DFT results

Ba2PtO4 [Cmmm, no. 65] by DFT-PBEsol => cell volume 270.1 Å³, number of formula units Z 2
Al3GaAs2Sb2 [Pm, no. 6] by PET-MAD-S 1.6 (machine-learned potential) => volume of the unit cell 416.8 Å³, number of atoms in the cell 16, volume per atom 26.05 Å³
bcc copper by DFT (LDA) => volume of the unit cell 22.06 Å³, number of atoms in the cell 2, volume per atom 11.03 Å³
Cu4Pb2SeSTe4 [Cm, no. 8] by PET-OMAD-S (machine-learned potential) => volume of the unit cell 644.7 Å³, number of atoms in the cell 24